Calculated properties

## Ni2VSe3 (space group P21/m)
r2SCAN+rVV10 results
volume of the conventional unit cell (12 atoms): 219.0 Å³
volume per atom: 18.25 Å³